tetragonal Fe₂Pd₃Cu intermetallic (space group P4/mmm)
functional: r2SCAN+SOC
magnetic moment: 1.20 μ_B/atom

monoclinic Ag₂Cu₃CoSn₂ intermetallic (space group Pm), at 6 GPa
functional: DFT-PBEsol
DOS within ~0.2 eV of E_F: 0.490 states/eV per atom

LuFe2Si2 (space group I4/mmm)
functional: DFT-r2SCAN
V_zz(Lu): -2.23 ×10²¹ V/m²
η_Q(Lu): 0.00
Lu quadrupolar coupling magnitude: 188 MHz
highest nuclear quadrupole resonance frequency of lutetium: 40.3 MHz
V_zz(Fe): -0.44 ×10²¹ V/m²
η_Q(Fe): 0.00

tetragonal MgAg₂SiTe₄ (space group I4̄2m), V_{Ag} center
functional: DFT-HSE06
(-/0) charge transition level above the VBM: 0.07 eV
(-/0) charge transition level below the CBM: 1.35 eV

2D heterostructure W₀.₇₅Mo₀.₂₅Te₂/SnSe₂
functional: r2SCAN+rVV10 with HSE06 band edges
remark: unreliable, as it has next to no gap
CBO (top layer relative to the bottom layer): 1.08 eV

In0.4375Ga0.5625As0.25P0.75/In0.375Ga0.625P on In0.5Al0.5P(001)
functional: HSE06 with spin–orbit coupling
CBO (second layer relative to the first layer): 0.167 eV
VBO (first layer relative to the second layer): 0.093 eV
calculated band gap E_g of the first layer: 1.635 eV
calculated band gap E_g of the second layer: 1.895 eV

rock-salt AgF (space group Fm-3m)
functional: DFT-r2SCAN
remark: has imaginary modes; may be too low, without LO-TO splitting
maximum phonon frequency: 282 cm-1

UBi2O6 (space group P-3m1), +1% biaxial strain in the (0001) plane
functional: DFT-PBEsol
low-frequency dielectric constant: 42.4

MnP-type ZrTe
functional: r2SCAN+rVV10
density: 7.42 g/cm³
energy relative to competing phases: 32 meV atom⁻¹
cohesive energy: 5.28 eV per atom
DOS(E_F): 0.37 per eV per atom

PtPb₄/InGaP₂ (001) metal-semiconductor junction
functional: r2SCAN with HSE06 band edges
remark: this method failed its lab check
Schottky barrier to the conduction band: 0.96 eV
Schottky barrier to the valence band: 0.77 eV

orthorhombic iron tantalum sulfide (Fe₃Ta₂S₈) (space group Pbam)
functional: DFT-r2SCAN
logarithmic volume derivative of the magnetic moment: 0.41
B: 26.5 GPa

orthorhombic titanium vanadium oxide (Ti₂VO₅) (space group Cmcm)
functional: r2SCAN+U
density: 4.06 g/cm³
energy relative to competing phases: 32 meV atom⁻¹
DOS(E_F): 0.21 per eV per atom

hexagonal NaVNH₃O₃ (space group P6₃)
functional: DFT-r2SCAN
H quadrupolar coupling magnitude: 0.201 MHz
highest nuclear quadrupole resonance frequency of hydrogen: 0.154 MHz

orthorhombic potassium iron oxide (K₂FeO₄) (space group Pnma)
functional: r2SCAN+U
atomic volume: 16.2 Å³/atom

a-Ta₁₁.₆Nb₉.₃Hf₅.₄Ge₃.₆O₇₀.₁
functional: r2SCAN+rVV10
remark: a learned potential made the glass
density: 6.241 g/cm³
E-modulus: 86.199 GPa
mean cation coordination number: 5.536
mean nearest-neighbour bond distance: 1.968 angstrom
energy of formation from the elements: -2.925 eV per atom

Cr3Si-type PtNb₃, (211) surface plane
functional: DFT-r2SCAN
remark: on (211), next to Nb
r2SCAN CH₄(g) dissociative chemisorption barrier: 0.096 eV
CH₄ dissociation barrier relative to the adsorbed molecule at the r2SCAN level: 0.44 eV
r2SCAN saddle-point energy for CH₄ dissociation: 0.10 eV
E_FS(CH₄ dissociation, adjacent fragments, r²SCAN): -0.75 eV

hexagonal strontium platinum antimonide (SrPtSb) (space group P6̄m2)
functional: r2SCAN+rVV10
number of 5d electrons per platinum atom in filled states: 9.3
mean energy of the filled platinum 5d states measured from the Fermi level: -2.93 eV
number of 5s electrons per antimony atom in filled states: 1.7
mean energy of the filled antimony 5s states measured from the Fermi level: -9.62 eV
number of 5p electrons per antimony atom in filled states: 4.0
mean energy of the filled antimony 5p states measured from the Fermi level: -2.84 eV

tetragonal iron thorium nitride (FeThN₂) (space group P4/mmm), (102) surface plane
functional: DFT-r2SCAN
surface energy: 1.77 J m⁻²

cubic palladium phosphide (Pd₂P) (space group Fm3̄m)
functional: DFT (LDA)
remark: without LO-TO splitting
ω_max(Γ): 285 cm-1

monoclinic thallium manganese chloride (Tl₂MnCl₄) (space group P2₁/m)
functional: r2SCAN with spin–orbit coupling
magnetocrystalline anisotropy constant: 0.014 MJ/m³
magneto-crystalline anisotropy energy E_MCA: 0.017 meV per magnetic atom

tetragonal MnPt (001)/tetragonal AlGaAs₂ (001) [zincblende (100)] stack
functional: r2SCAN+rVV10
shortest film–substrate distance: 2.64 angstrom

rhombohedral manganese indium gallium oxide (Mn₂InGaO₆) (space group R3)
functional: r2SCAN+U shifted to the HSE06 gap
RI (long-wavelength limit): 2.52
electronic dielectric constant: 6.35
n at 589 nm: 3.67
zero-frequency electronic birefringence Δn(0): 0.001
birefringence at a wavelength of 589 nm: 0.408
lowest photon energy with direct absorption coefficient α_dir ≥ 1 μm⁻¹: 1.85 eV

orthorhombic iron tantalum oxide (FeTaO₄) (space group Cmm2)
functional: r2SCAN+U
effective valence band density of states (300 K): 1.5e+20 per cm³
energy offset ΔE to the next same-spin valence band: 0.07 eV
depth of the opposite-spin valence-band top below the VBM: 0.05 eV

Au4SnSb (space group F-43m)
functional: DFT-r2SCAN
lightness (L*): 78
color coordinate a*: 1
colour coordinate b*: -11
CIELAB chroma C*: 11